Simulation summary

- Sn4As3P [Pm-3m]: TM unit cell volume 179.9 Å³, number of atoms in the cell 8
- Zn6CuZr2 [P-3m1]: PET-OMAD-S (machine-learned potential) unit cell volume 137.6 Å³, number of formula units Z 1, volume per atom 15.29 Å³